Computed values

Compound; Symmetry; Functional; Remark; Result
Zn3La5P3O5Br2; P4/nmm; r²SCAN+rVV10; -; "conventional cell volume 687.6 Å³; number of formula units Z 2"
InAu2PdCo; P3m1; r2SCAN; not the ground state; volume of the conventional unit cell (5 atoms) 91.11 Å³
EuMnO2; R-3m; PBE; not the ground state; "volume of the unit cell (hexagonal axes) 162.8 Å³; number of formula units Z 3; volume per atom 13.57 Å³"
Np2SO; P4/mmm; SevenNet-l3i5 (machine-learned potential); -; "unit-cell volume 77.20 Å³; number of atoms in the cell 4"
SnCa2S4; Pbam; PET-OMat-S (machine-learned potential); -; volume of the conventional unit cell (14 atoms) 325.6 Å³
L12 Ni3Ge; Pm-3m; PBE; -; "cell volume V 45.75 Å³; number of atoms in the cell 4; volume per atom 11.44 Å³"
CuNiV2; Ama2; r2SCAN; -; "unit-cell volume 195.5 Å³; number of atoms in the cell 16"
Sn5AuSb4; I4/mmm; PET-OMAD-S (machine-learned potential); -; cell volume V (Z = 2) 538.5 Å³
Ga2AlSb2P; Imm2; PET-MAD-S 1.6 (machine-learned potential); -; volume of the unit cell (12 atoms) 309.3 Å³
SnSi2GeO8; Pm; SevenNet-0 (machine-learned potential); -; "unit-cell volume (12 atoms) 114.4 Å³; volume per atom 9.535 Å³"
InNaO2; R-3m; r2SCAN; -; "cell volume V (hexagonal axes) 148.4 Å³; number of atoms in the cell 12"
κ-AlCo3C; Pm-3m; r2SCAN; -; volume of the unit cell (5 atoms) 51.40 Å³